{"formula": "Sr2NiMoO6", "sg": "I4/m", "xc": "r2SCAN+U", "remark": "without scattering by spins", "a-axis lattice thermal conductivity κ_lat at room temperature (r2SCAN+U, phonon BTE) [W/(m K)]": 2.52, "lattice contribution to the thermal conductivity along b at room temperature (Peierls–Boltzmann equation, r2SCAN with a Hubbard U correction) [W/(m K)]": 2.52, "lattice thermal conductivity along the c axis at room temperature (BTE, r2SCAN+U) [W/(m K)]": 3.04, "largest principal value of the r2SCAN+U BTE lattice thermal conductivity tensor at room temperature [W/(m K)]": 3.04, "average lattice thermal conductivity of the isotopically pure crystal at room temperature (BTE, r2SCAN+U) [W/(m K)]": 2.71}